MS-PBEl predicts that Al(Si) (site 2 of 2) in monoclinic LaThPt4Si4 (space group No. 12) (1 in 12) (remark: doubtful: it includes the strain energy of another functional's geometry) has a substitution energy of -0.2 eV.
r2SCAN+rVV10 gives orthorhombic Cs2RhOCl5 (space group No. 63) a magnetic moment of 0.0 μB/atom.
r2SCAN predicts that tetragonal HfRh5As (space group No. 123) has a states at Fermi level with spin-orbit coupling of 0.65 per eV per atom.
r2SCAN gives orthorhombic PdCu5Ga2 (space group No. 55) a plasma frequency of 6.59 eV, a rms Fermi velocity of 8.07 ×10⁵ m/s, a resistivity times mean free path of 9.61 ×10⁻¹⁶ Ω m², a lowest plasma frequency of 6.32 eV, a highest plasma frequency of 6.76 eV and a resistivity times mean free path along best axis of 9.34 ×10⁻¹⁶ Ω m².
DD-RSH-CAM predicts that O vacancy in Bi2Mo3O12 (space group P21/c) (site 4e at 0.3 0.03 0.91) (remark: further charges may be stable) has a transition level above valence band (+2/+1) of 2.57 eV and a transition level below conduction band (+2/+1) of 1.90 eV.
r2SCAN gives Pb2O(SO4) (space group C2/m) a formation energy of -1.5 eV/atom. Experimentally, it has a formation enthalpy of -1157.5 kJ/mol (298 K).
r2SCAN gives monoclinic Ca2ZnRhO6 (space group No. 14) a mean field temperature of 34 K and a Curie Weiss temperature of -83 K.
r2SCAN predicts that hexagonal ZnAl (space group No. 194) has a width of the hyperbolic range of photon energy of 0.00 eV, a chroma C* of 1, a lightness L* of 96, a redness a* of 0.00, a yellowness b* of 1 and a least plasma energy over polarisations of 7.87 eV.